r²SCAN run on Hf2Ir2La (I4/mmm, tetragonal) finished: cell volume = 224.1 Å³, number of formula units Z = 2, volume per atom = 22.41 Å³
r²SCAN run on LaPt3Al2 (P6/mmm) finished: cell volume (6 atoms) = 108.9 Å³